Simulation summary

Compound, Space group, Method, Volume of the unit cell [Å³], Number of atoms in the cell
Pt2GaSb, P-6m2, r²SCAN, 75.44, 4